Formula	Space group	Functional	Result	measured
MoSeS	P-3m1	r2SCAN and r2SCAN+rVV10	ε<sub>∞</sub> 12.4; ionic contribution to the dielectric constant 0.23; refraction index 3.52; optical anisotropy Δn 1.433; sub-gap reflectivity R 0.311; optical polarizability 11.0 Å³ per formula unit	-
V4Mo2O13	P1	DFT-HSE06	ε<sub>∞</sub> 5.18; refraction index 2.28; optical anisotropy Δn 0.288; sub-gap reflectivity R 0.152; optical polarizability 32.7 Å³ per formula unit	-
Ca2La3Sb3O14	R-3m	DFT-r2SCAN	ε<sub>∞</sub> 3.93; ionic contribution to the dielectric constant 12.5; refraction index 1.98; optical anisotropy Δn 0.029; sub-gap reflectivity R 0.109; optical polarizability 36.1 Å³ per formula unit	-
monoclinic InAl<sub>7</sub>N<sub>8</sub>	Cm	DFT-HSE06	ε<sub>∞</sub> 4.38; frequency of the softest optical mode at the Brillouin-zone center 148 cm⁻¹; highest phonon frequency at Γ with the non-analytical term correction 891 cm⁻¹	-
monoclinic GaTaO<sub>4</sub>	C2/m	DFT-HSE06	ε<sub>∞</sub> 3.73; refraction index 1.93; optical anisotropy Δn 0.054; sub-gap reflectivity R 0.101; optical polarizability 8.52 Å³ per formula unit	-
cubic TaNiGa	F-43m	DFT-HSE06	ε<sub>∞</sub> 25.1; refraction index 5.01; optical anisotropy Δn 0.000; sub-gap reflectivity R 0.445; optical polarizability 9.82 Å³ per formula unit	-
monoclinic Ba<sub>2</sub>Mg<sub>2</sub>MnF<sub>10</sub>	C2/m	DFT-HSE06	ε<sub>∞</sub> 2.23; refraction index 1.49; optical anisotropy Δn 0.010; sub-gap reflectivity R 0.039; optical polarizability 14.3 Å³ per formula unit	-
double perovskite Nd<sub>2</sub>NiMnO<sub>6</sub>	-	r2SCAN+U and HSE06	ε<sub>∞</sub> 5.59; ionic contribution to the dielectric constant 12.3; refraction index 2.36; optical anisotropy Δn 0.032; sub-gap reflectivity R 0.164; optical polarizability 16.5 Å³ per formula unit	-
orthorhombic LuAlO<sub>3</sub>	Imma	DFT-HSE06	ε<sub>∞</sub> 3.75; refraction index 1.94; optical anisotropy Δn 0.052; sub-gap reflectivity R 0.102; optical polarizability 5.66 Å³ per formula unit	LuAlO3 (Pnma): refractive index = 1.94 (single crystal, at 365 nm, Ce-activated)
triclinic C<sub>18</sub>H<sub>16</sub>MnN<sub>5</sub>O<sub>4</sub>	P-1	DFT-HSE06	ε<sub>∞</sub> 3.11; refraction index 1.76; optical anisotropy Δn 0.317; sub-gap reflectivity R 0.076; optical polarizability 40.4 Å³ per formula unit	-
Pd3P2S8	P-3m1	r2SCAN and r2SCAN+rVV10	ε<sub>∞</sub> 6.45; ionic contribution to the dielectric constant 0.82; refraction index 2.54; optical anisotropy Δn 0.051; sub-gap reflectivity R 0.189; optical polarizability 45.7 Å³ per formula unit	-
monoclinic Na<sub>2</sub>Er<sub>2</sub>B<sub>2</sub>TeO<sub>10</sub>	P2<sub>1</sub>/c	DFT-HSE06	ε<sub>∞</sub> 3.05; refraction index 1.75; optical anisotropy Δn 0.022; sub-gap reflectivity R 0.074; optical polarizability 19.5 Å³ per formula unit	-
rhombohedral Sb<sub>2</sub>Te<sub>2</sub>Se	R3m	r2SCAN and r2SCAN+rVV10	ε<sub>∞</sub> 32.6; ionic contribution to the dielectric constant 165; refraction index 5.71; optical anisotropy Δn 1.538; sub-gap reflectivity R 0.492; optical polarizability 33.5 Å³ per formula unit	-
tetragonal Cs<sub>3</sub>Ta(O<sub>2</sub>)<sub>4</sub>	I-42m	DFT-HSE06	ε<sub>∞</sub> 2.67; refraction index 1.63; optical anisotropy Δn 0.020; sub-gap reflectivity R 0.058; optical polarizability 19.5 Å³ per formula unit	-
orthorhombic YAlS<sub>3</sub>	Pnma	DFT-HSE06	ε<sub>∞</sub> 6.60; refraction index 2.57; optical anisotropy Δn 0.056; sub-gap reflectivity R 0.193; optical polarizability 14.9 Å³ per formula unit	-
brucite Mg(OH)<sub>2</sub>	-	r2SCANh	ε<sub>∞</sub> 2.45	electronic permittivity = 2.5 (brucite, single crystal, along c, square of measured refractive index)